Computed values

P6/mmm YB2(10-11) on Im-3m V(110) / r2SCAN+rVV10 / work per unit area to separate the interface into two free surfaces: 4.30 J/m2 / smallest cross-interface atomic separation: 2.17 Å / contact potential difference Φ(YB2) − Φ(V): -0.84 eV
Ti(0001) on Ti-ended Ti2AlC(0001) (211 MAX structure) / r2SCAN+rVV10 (remark: this method failed its lab check) / reversible work per unit area to separate the interface into two free surfaces: 4.22 J/m2 / adhesion energy W_ad (capped at twice the metal's surface energy): 4.22 J/m2
Pnna BiTaO4(010) on Pbca HfO2(011) / r2SCAN+rVV10 / work per unit area to separate the interface into two free surfaces: 1.44 J/m2 / smallest cross-interface atomic separation: 2.04 Å / interface dipole barrier: -1.13 eV
rhombohedral Ga2O3(0001) covered by AlF3(0001), fit 3 / r2SCAN+rVV10 / work per unit area to separate the interface into two free surfaces: 1.81 J/m2 / smallest cross-interface atomic separation: 1.88 Å / interface dipole barrier: 2.19 eV
In4Se3(010) covered by YP(100) / r2SCAN+rVV10 (remark: this method failed a lab check: work of separation) / work per unit area to separate the interface into two free surfaces: 0.470 J/m2
BeSe(110) covered by Zn2SnO4(100) [spinel (110)] / r2SCAN+rVV10 / work per unit area to separate the interface into two free surfaces: 1.41 J/m2 / smallest cross-interface atomic separation: 1.54 Å / interface dipole barrier: -0.284 eV
Amm2 BaTiO3(010) on Imma Ca3GeO(121) / r2SCAN+rVV10 / work per unit area to separate the interface into two free surfaces: 1.13 J/m2 / smallest cross-interface atomic separation: 2.11 Å
I4/mcm CuAl2(110) on Aea2 Si2CN4(100) / r2SCAN+rVV10 (remark: this method failed a lab check: work of separation) / work per unit area to separate the interface into two free surfaces: 1.22 J/m2